Q: What does r²SCAN+rVV10 give for orthorhombic Al<sub>2</sub>BaTe<sub>2</sub>Se<sub>2</sub> in Cccm?
A: The root-mean-square displacement of Ba along one axis at 0 K is 0.045 Å, the root-mean-square displacement of Al along one axis at 0 K is 0.054 Å, the root-mean-square displacement of Te along one axis at 0 K is 0.042 Å and the root-mean-square displacement of Se along one axis at 0 K is 0.048 Å.

Task: estimate the r²SCAN result for rhombohedral Bi<sub>2</sub>Ba<sub>3</sub>O<sub>8</sub> in R-3m (remark: has imaginary modes).
Answer: largest imaginary phonon frequency -84 cm^-1, phonon cutoff frequency 715 cm^-1 and highest longitudinal-optic mode frequency at the Brillouin zone centre 714 cm^-1

Q: What does HSE06 give for orthorhombic Cu<sub>2</sub>TiHf<sub>3</sub> in Amm2?
A: The calculated bandgap energy is 0.00 eV.

Task: estimate the r²SCAN + spin-orbit coupling result for Ge5SeS4 in C2/m (remark: The undoped crystal's own electrons and holes change the coefficient by 10 μV/K or more up to 10¹⁸ per cm³ at 300 K, up to 10¹⁹ at 600 K and up to 10¹⁹ at 900 K, and the second set's often at heavier doping and lower temperature too. Those values hang on the gap, and on giving electrons and holes the same relaxation time. r2SCAN usually makes a gap too narrow. HSE06 gives these bands a gap of 0.14 eV).
Answer: thermopower S (undoped, T = 300 K) 45 μV/K, thermopower S (undoped, T = 600 K) 42 μV/K and thermopower S (undoped, T = 900 K) 39 μV/K

Task: estimate the MACE-MPA-0 (machine-learned potential) result for cubic SnNbBa<sub>2</sub>O<sub>6</sub> in Fm-3m.
Answer: modulus of rigidity (Hill average) 71.20 GPa, Hill Young's modulus E<sub>H</sub> 166.2 GPa, highest zone-center phonon frequency of the computed cell 406.8 cm^-1, Voigt-Reuss-Hill Poisson ratio ν<sub>VRH</sub> 0.167, longitudinal sound speed in the polycrystalline material 5.232 km/s and S-wave velocity of the polycrystalline material 3.308 km/s

In the lab, Sn2Fe (tetragonal, I4/mcm) shows an ordered moment of 1.6 μB (for Fe, neutron diffraction).
Q: What does OFR2 give for orthorhombic Sn<sub>2</sub>Fe in Fddd (magnetic moments reversed on every other (010) plane)?
A: The near-Fermi-level density of states (DOS, window half-width ≈ 0.4 eV) is 0.692 states/eV per atom and the largest on-site spin moment is 1.544 Bohr magnetons.

Q: What does r²SCAN give for hexagonal PdTiGe in P-62m?
A: The frequency of the lowest Γ-point optical mode (negative values denote imaginary frequencies) is 80.51 cm^-1.

Task: estimate the r²SCAN result for Sr2CaAu4Zn3 in P-4m2.
Answer: unscreened plasma frequency 4.10 eV, rms Fermi velocity ⟨v_F²⟩^(1/2) 5.53 ×10⁵ m/s, product of resistivity and mean free path 17.6 ×10⁻¹⁶ Ω m², lowest plasma frequency ω<sub>p</sub> 3.46 eV, maximum plasma energy ħω_p 4.39 eV and resistivity–mean free path product along the best axis 15.4 ×10⁻¹⁶ Ω m²

Q: What does HISS give for Sr3Ru2O7 in I4/mmm (-2% biaxial strain in the (110) plane)?
A: The magnetic moment is 0.33 μB per atom.

Task: estimate the HSE06 result for cubic Zr<sub>6</sub>FeCl<sub>15</sub> in Im-3m.
Answer: calculated minimum direct band gap 0.85 eV

Task: estimate the r²SCAN+rVV10 result for hexagonal EuCsS<sub>2</sub> in P6<sub>3</sub>/mmc.
Answer: absorption cross section per unit volume of a small sphere in water from 400 to 700 nm 5.3 μm²/μm³ and absorption cross section per unit volume of a small sphere in water from 700 to 1350 nm 4.9 μm²/μm³

Task: estimate the HSE06+D3 result for a sheet of rhombohedral Sn<sub>2</sub>HfSe<sub>6</sub> in R-3 (2-layer).
Answer: calculated E<sub>g</sub>^dir 1.300 eV

Task: estimate the HSE06 result for a rhombohedral PtMn<sub>2</sub>Ba<sub>3</sub>O<sub>9</sub>(10-11) slab in R-3m (top layer half a layer of BaO, then Ba, from the bulk band edges).
Answer: VBM depth below vacuum 4.98 eV

Q: What does r²SCAN give for tetragonal Ru<sub>3</sub>Nb in I4/mmm?
A: The unscreened Drude plasma energy is 7.19 eV, the minimum unscreened plasma energy over polarizations is 7.12 eV, the lowest bulk plasmon energy is 10.30 eV, the Q<sub>LSP</sub> (−ε′/ε″) at 633 nm is 0.32, the total solar absorptance of an opaque surface is 27 % and the visible transmittance T<sub>vis</sub> at a film thickness of 10 nm is 11 %.

Q: What does r²SCAN+U give for BaMgMnF7 in P21/c?
A: The Ba 5p orbital occupancy per atom is 6.0, the band center ε_5p − E<sub>VBM</sub> of occupied Ba states is -10.15 eV, the Mn 3d orbital occupancy per atom is 4.7, the band center ε_3d − E<sub>VBM</sub> of occupied Mn states is -3.70 eV, the F 2p orbital occupancy per atom is 5.7 and the band center ε_2p − E<sub>VBM</sub> of occupied F states is -3.44 eV.

Q: What does PBEsol give for AgCd2GaSe4 in I-42m?
A: The frequency of the lowest Γ-point optical mode (negative values denote imaginary frequencies) is 32.80 cm^-1.

Q: What does r²SCAN + spin-orbit coupling give for rhombohedral HfIn<sub>2</sub>MnO<sub>6</sub> in R3?
A: The MCA constant is -0.12 MJ/m³ and the magnetocrystalline energy is -0.090 meV per magnetic atom.

Q: What does r²SCAN+rVV10 with HSE06 band edges give for F-43m CdS(100) on Fm-3m NdN(100) (remark: 4f levels left out)?
A: The VBM of CdS relative to NdN is -1.33 eV and the CBM of CdS relative to NdN is 0.29 eV.

Q: What does r²SCAN give for tetragonal Al<sub>6</sub>ZrHf in I4mm?
A: The hafnium 5d density of states at the Fermi energy per eV per hafnium atom is 0.54, the zirconium 4d density of states at the Fermi energy per eV per zirconium atom is 0.60 and the aluminum 3p density of states at the Fermi energy per eV per aluminum atom is 0.11.

Task: estimate the r²SCAN result for Ge3AsP3 in Pnma (temperature: 300).
Answer: lattice thermal conductivity along the most conductive direction at room temperature (BTE, r2SCAN) 37.99 W/(m K), direction-averaged phonon thermal conductivity of the isotopically pure crystal at room temperature from the Boltzmann transport equation with r2SCAN 18.46 W/(m K), four-phonon scattering rate of heat-carrying phonons normalized to their total rate at room temperature (Boltzmann equation, r2SCAN functional) 8.2 %, κ-weighted median phonon MFP (r2SCAN, BTE, 300 K) 110.3 nm, lattice contribution to the thermal conductivity along a at room temperature (Boltzmann transport, r2SCAN functional) 3.37 W/(m K) and BTE-calculated b-direction phonon thermal conductivity κ<sub>ph</sub> at room temperature in r2SCAN 8.21 W/(m K)

Q: What does r²SCAN give for orthorhombic Sn<sub>3</sub>In<sub>2</sub>Sr<sub>3</sub> in Cmcm?
A: The L* value is 79, the CIELAB a* is -1, the b* is -2 and the CIE 1976 a,b chroma is 3.

Task: estimate the r²SCAN+rVV10 result for monoclinic AcSm<sub>2</sub>K<sub>3</sub>Te<sub>6</sub> in C2/m (remark: 4f levels left out).
Answer: ΔE<sub>hull</sub> 7 meV per atom, mass density 5.19 g/cc and ΔH<sub>f</sub> (incl. SOC) -1.678 eV per atom

Task: estimate the r²SCAN result for rhombohedral Ta<sub>3</sub>PuRb<sub>2</sub>O<sub>12</sub> in R-3m.
Answer: valence-band separation E<sub>v1</sub> − E<sub>v2</sub> within the VBM spin channel 0.00 eV

Q: What does r²SCAN + spin-orbit coupling give for holes in Mg2ZnO3 in P-3m1?
A: The (PF/τ)_max (300 K) is 16 ×10¹⁰ W/(m K² s), the (PF/τ)_max (600 K) is 48 ×10¹⁰ W/(m K² s) and the (PF/τ)_max (900 K) is 73 ×10¹⁰ W/(m K² s).